We ran r²SCAN on Fe₆Ge₅(021) [#12] (remark: on (021), O next to Fe, H to Ge, at a higher saddle than the lowest, with the bond at 1.55 Å) and found that its transition-state energy for splitting H2O in r2SCAN is 0.709 eV.